Calculated properties

| crystal | symmetry | theory | result |
|---|---|---|---|
| Cs4Au3Tl | Pmm2 | r²SCAN | cell volume V (8 atoms) 347.1 Å³ |
| tetragonal strontium molybdate | - | r2SCAN+U | cell volume V (24 atoms) 350.9 Å³ |
| BaCu2Si | R-3m | DFT-LDA | cell volume V (hexagonal axes, 12 atoms) 240.1 Å³; volume per atom 20.01 Å³ |
| NaFeAlH6 | P312 | r²SCAN | cell volume V 79.92 Å³; number of atoms in the cell 9 |